NaLi2HfF8 in I-4 by r²SCAN → saturation magnetisation μ_0M_s 0.085 T, electron spin polarisation at εF -100 %
Co3Zn10 in Fmm2 by r²SCAN → saturation magnetisation μ_0M_s 0.28 T, electron spin polarisation at εF -55 %
Ba8SrAg2 in C2/m by r²SCAN → saturation magnetisation μ_0M_s 0.028 T, electron spin polarisation at εF 7 %
Sr5Bi2 in C2/c by r2SCAN+rVV10 → saturation magnetisation μ_0M_s 0.076 T, electron spin polarisation at εF 82 %
MnSn2F6 in C2/c by r2SCAN+U → saturation magnetisation μ_0M_s 0.36 T
Sr2ZnRuO6 in P2_1/c by r²SCAN → saturation magnetisation μ_0M_s 0.19 T, electron spin polarisation at εF 100 %
V3O2Te4 in C2/m by r2SCAN+rVV10 → saturation magnetisation μ_0M_s 0.29 T, electron spin polarisation at εF 76 %
Mo3Ni3C in Fd-3m by r²SCAN → saturation magnetisation μ_0M_s 0.097 T, electron spin polarisation at εF -15 %
Sc6Pd7Al16 in Fm-3m by r²SCAN → saturation magnetisation μ_0M_s 0.082 T, electron spin polarisation at εF 12 %
C12H8CuN10 in P2_1/c by r2SCAN+rVV10 → saturation magnetisation μ_0M_s 0.034 T
UI2Br2 in C2/c by r2SCAN+rVV10 → saturation magnetisation μ_0M_s 0.12 T
Tl2MgNp3O12 in P-1 by r2SCAN+U → saturation magnetisation μ_0M_s 0.037 T
C4H6CuO5 in Pmn2_1 by r2SCAN+rVV10 → saturation magnetisation μ_0M_s 0.084 T
Ag2CoCr2S6 in C2/m by r²SCAN → saturation magnetisation μ_0M_s 0.27 T, electron spin polarisation at εF 91 %
Hg3MnS2F6 in P-3m1 by r2SCAN+U+rVV10 → saturation magnetisation μ_0M_s 0.16 T
CsNaReS4 in P21/m by r2SCAN+rVV10 → saturation magnetisation μ_0M_s 0.060 T, electron spin polarisation at εF 98 %
FeNi3Cu in P2_1/m by r²SCAN → saturation magnetisation μ_0M_s 1.03 T, electron spin polarisation at εF -69 %
Cs4Ag3NpBr12 in Im-3m by r2SCAN+U → saturation magnetisation μ_0M_s 0.050 T, electron spin polarisation at εF -1 %
RbBaUBr6 in P-31c by r2SCAN+U → saturation magnetisation μ_0M_s 0.088 T
Ba3CrSb2O9 in P-3m1 by r2SCAN+U → saturation magnetisation μ_0M_s 0.20 T, electron spin polarisation at εF 28 %
FePd3Cu2 in P4/mmm by r²SCAN → saturation magnetisation μ_0M_s 0.57 T, electron spin polarisation at εF -52 %
Eu3SbO7 in Cmcm by r²SCAN → saturation magnetisation μ_0M_s 1.38 T
LaFe10Si2 in Immm by r²SCAN → saturation magnetisation μ_0M_s 1.64 T, electron spin polarisation at εF -41 %
Mn2FeAl in P4mm by r²SCAN → saturation magnetisation μ_0M_s 0.68 T, electron spin polarisation at εF 35 %